Simulation summary

compound, space group, method, mean energy for a set of vacant lattice sites [eV]
DyAl2 (dysprosium dialuminide), Fd-3m, r2SCAN, 1.79
Fe1 Ni14 Ti1, P4/mmm, r2SCAN, 1.17